DFT results

Compound & Space group & Case & Functional & min. optical phonon freq. at Γ (imag. as negative) [cm-1] \\
\hline
CsCl$_2$ & C2/m & fixed CsBr$_2$ cell & DFT-PBEsol & 21.79 \\